Simulation summary

Q: What does DFT (r2SCAN) give for RhCa4P (space group P4/mmm, no. 123)?
A: The mean Bader basin volume V_Bader of Ca is 16.5 Å^3, the mean Bader basin volume V_Bader of Rh is 53.2 Å^3 and the mean Bader basin volume V_Bader of P is 44.5 Å^3.